Within PBEsol, B2 CoGa [Pm-3m] is found to have a conventional cell volume (2 atoms) of 22.90 Å³.